IrGd6O12 (space group R-3, rhombohedral) was studied in r2SCAN meta-GGA, where its frequency-pressure slope of the highest phonon mode equals 4.6 cm-1/GPa, its mode Grüneisen parameter γ of the highest optical phonon equals 0.98, its minimum mode Grüneisen parameter for frequencies at or above 50 cm-1 equals 0.81 and its modulus of volume elasticity equals 149 GPa. Within DFT (PBEsol), Al5N2As3 (space group Imm2, orthorhombic) (at the lattice parameters of Ga5N2As3) (remark: without LO-TO splitting) is found to have a highest optical phonon frequency at Γ of 660 cm-1.